Computed values

[HSE] Al4CuNi2 (I4/mmm, tetragonal): unit cell volume (Z = 2) = 189.6 Å³
[GGA-PBEsol] Y5S6 (C2/m): unit-cell volume (Z = 2) = 483.1 Å³, volume per atom = 21.96 Å³